Computed values

Rb3Li2VF9 (C2/m) by r²SCAN+U => volume per atom 15 A^3/atom
InGeTe$_2$ (#166), -1.5% biaxial strain in the (0001) plane by BEEF-vdW (remark: without LO-TO splitting) => highest Γ-point phonon frequency 136 1/cm
Cmcm Gd3NbO7(100) on F-43m ScNiSb(110) by r²SCAN+rVV10 => work of separation 1.54 J m-2, shortest interatomic distance across the interface 1.98 angstrom
LaScO3/LaIn0.5Lu0.5O3 on LaIn0.5Lu0.5O3(001) by a dielectric-dependent hybrid + spin-orbit coupling (remark: this method failed a lab check: barrier for electrons) => conduction-band offset (LaIn$_{0.5}$Lu$_{0.5}$O$_3$ minus LaScO$_3$) 0.062 eV